## monoclinic VCaP4O12 [No. 15]
r²SCAN+U results
effective hole mass along the crystallographic c axis: 5.6 m_e
m_h* along b: 7.8 m_e

## Ca6Au3Ge5 [Cm]
DFT (r2SCAN) results
density of states at the Fermi level: 0.36 per eV per atom

## orthorhombic hafnia [No. 29], Sr at the Hf position complexed with F at the O position
hybrid DFT (HSE06) results
remark: the host may rearrange around F_O–Sr_Hf(+1)
metastable (+/0) defect level above the top of the valence band: 1.25 eV
metastable (+/0) defect level below the bottom of the conduction band: 4.84 eV

## ZrTiRh4Zn2 [P4/mmm]
DFT (r2SCAN) results
400–700 nm absorption cross section per volume of a sphere in water in the small-particle limit: 11 μm²/μm³
700–1350 nm absorption cross section per volume of a sphere in water in the small-particle limit: 4.4 μm²/μm³